First-principles data

| Compound | Space group | System | Method | 300 K emission peak width (FWHM) for capture of a VBM hole by the -1 charge state [eV] |
|---|---|---|---|---|
| Ga2Al2As2O9 | Pbam | O vacancy, site 2c at 0 0.5 0 | r2SCAN with HSE06 band edges | 0.61 |